First-principles data

When tetragonal RbPrSe4 [#125] is calculated with r2SCAN+rVV10 (remark: 4f levels left out), the energy above the convex hull is 0.0 meV per atom and the ρ is 5.12 g/cm3.
We ran DFT (r2SCAN) on monoclinic LiAc2TcO6 [#14] and found that its energy above the convex hull is 0.0 meV per atom, its cohesive energy Ec is 6.04 eV/atom, its ρ is 8.51 g/cm3 and its formation energy with SOC is -2.842 eV/atom.
We ran r2SCAN+rVV10 on monoclinic BiGaTe3 [#11] and found that its energy above the convex hull is 110 meV per atom, its cohesive energy Ec is 2.83 eV/atom, its ρ is 6.01 g/cm3 and its formation energy with SOC is -0.174 eV/atom.
We ran DFT (r2SCAN) on monoclinic Ca7NbSi2N9 [#11] and found that its energy above the convex hull is 0.0 meV per atom, its cohesive energy Ec is 5.26 eV/atom and its ρ is 3.46 g/cm3.
We ran r2SCAN+U on KNiAsO4 [R-3] and found that its energy above the convex hull is 0.0 meV per atom and its ρ is 3.81 g/cm3.
We ran r2SCAN+rVV10 on monoclinic NaTl2NpCl6 [#12] and found that its energy above the convex hull is 35 meV per atom, its cohesive energy Ec is 3.76 eV/atom, its ρ is 4.98 g/cm3 and its formation energy with SOC is -1.832 eV/atom.
When orthorhombic KAg2TaSe4 [#40] is calculated with r2SCAN+rVV10, the energy above the convex hull is 18 meV per atom, the cohesive energy Ec is 4.03 eV/atom, the ρ is 5.35 g/cm3 and the formation energy with SOC is -0.729 eV/atom.
We ran r2SCAN+U on cubic Mg2CoO4 [#227] and found that its energy above the convex hull is 138 meV per atom and its ρ is 3.96 g/cm3.
We ran DFT (r2SCAN) on monoclinic NaPm(SO4)2 [#11] (remark: 4f levels left out) and found that its energy above the convex hull is 8 meV per atom and its ρ is 3.78 g/cm3.
We ran DFT (r2SCAN) on trigonal KNaSeO3 [#164] and found that its energy above the convex hull is 0.0 meV per atom, its cohesive energy Ec is 3.76 eV/atom and its ρ is 3.33 g/cm3.
When tetragonal BaSm2PdO5 [#127] is calculated with DFT (r2SCAN) (remark: 4f levels left out), the energy above the convex hull is 0.0 meV per atom and the ρ is 7.92 g/cm3.
When Cu3(AsO4)2 [P-1] is calculated with DFT (r2SCAN), the energy above the convex hull is 0.0 meV per atom, the cohesive energy Ec is 4.17 eV/atom and the ρ is 5.04 g/cm3. Experiment gives Cu3(AsO4)2 (monoclinic, P21/c) a density of 5.16 g/cm³.
We ran r2SCAN+U on K3Ag2NpCl9 [P-3m1] and found that its energy above the convex hull is 54 meV per atom and its ρ is 3.25 g/cm3.
We ran r2SCAN+rVV10 on triclinic CuC10O2N2H8S2 [#2] and found that its energy above the convex hull is 350 meV per atom, its cohesive energy Ec is 4.89 eV/atom and its ρ is 1.99 g/cm3.
When Rb2BaIrO5 [Immm] is calculated with DFT (r2SCAN), the energy above the convex hull is 4 meV per atom, the cohesive energy Ec is 4.42 eV/atom, the ρ is 6.30 g/cm3 and the formation energy with SOC is -1.671 eV/atom.
When orthorhombic Ba3GeP4 [#62] is calculated with r2SCAN+rVV10, the energy above the convex hull is 37 meV per atom, the cohesive energy Ec is 4.13 eV/atom and the ρ is 4.54 g/cm3.
We ran r2SCAN+U on rhombohedral Bi2ZnFeO6 [#146] and found that its energy above the convex hull is 88 meV per atom, its ρ is 8.31 g/cm3 and its formation energy with SOC is -1.294 eV/atom.
When triclinic NiAlW2O8 [#1] is calculated with r2SCAN+U, the energy above the convex hull is 48 meV per atom and the ρ is 7.79 g/cm3.
When CsTlCoI4 [P21/m] is calculated with r2SCAN+U+rVV10, the energy above the convex hull is 14 meV per atom, the ρ is 5.12 g/cm3 and the formation energy with SOC is -0.811 eV/atom.
We ran r2SCAN+rVV10 on cubic Rb3VSe4 [#217] and found that its energy above the convex hull is 66 meV per atom, its cohesive energy Ec is 3.49 eV/atom and its ρ is 3.84 g/cm3.
When rhombohedral Fr2NaGaF6 [#166] is calculated with DFT (r2SCAN), the energy above the convex hull is 0.0 meV per atom, the ρ is 6.14 g/cm3 and the formation energy with SOC is -3.030 eV/atom.
When tetragonal Ba3Sc2O5Se [#123] is calculated with DFT (r2SCAN), the energy above the convex hull is 0.0 meV per atom, the cohesive energy Ec is 6.07 eV/atom and the ρ is 5.47 g/cm3.
We ran r2SCAN+U on tetragonal Li4MnCl6F [#119] and found that its energy above the convex hull is 53 meV per atom and its ρ is 2.01 g/cm3.
We ran DFT (r2SCAN) on CsBa2Al2F11 [I4/mmm] and found that its energy above the convex hull is 0.0 meV per atom, its cohesive energy Ec is 5.31 eV/atom and its ρ is 4.27 g/cm3.